First-principles data

Calculations on AuAlS2 in P63/mmc with r²SCAN yield a M_tot per f.u. of 0.00 μB. Calculations on Co3Cu4Ti in P3m1 with GGA-PBE (remark: another spin order may be lower) yield a total spin moment per formula unit of 4.57 μB. Calculations on Ba3SnN in P63/mmc with r²SCAN yield a total spin moment of 0.85 μB/formula unit. Calculations on LaPtThN3 in Imm2 with r²SCAN yield a M_tot per f.u. of 0.00 μB. With r²SCAN+U+rVV10, we obtain for MgCo2Si4O10F2 in P-1 (remark: the magnetic order is undecided) a magnetic moment per formula unit of 6.00 μB. Calculations on Sr5MoO8 in Pnnm with r²SCAN yield a net moment per formula unit of 0.00 μB. Calculations on IrAuF6 in R-3 with GGA-PBEsol (remark: another spin order may be lower) yield a total spin moment of 2.0 μB/formula unit. With r²SCAN, we obtain for NiRh2Pd2CdZn4 in P4/mmm a M_tot per f.u. of 0.00 μB. Calculations on Tm3SiC in Cmcm with r²SCAN (remark: 4f moments left out) yield a total spin moment of 1.15 μB per formula unit. Calculations on HfMnCoRh in F-43m with PBEsol+SOC (remark: another spin order may be lower) yield a magnetic moment of 4.94 μB/formula unit. Calculations on TlFeF3 in Cmmm with r²SCAN+U yield a magnetic moment per formula unit of 0.00 μB. Calculations on Cu5GeO4 in P21/c with HSE06 yield a total spin moment of 0.00 μB per formula unit.